Computed values

## Rb3Sb2Br9 (#164)
r2SCAN+D3 results
conventional cell volume (14 atoms): 502.6 Å³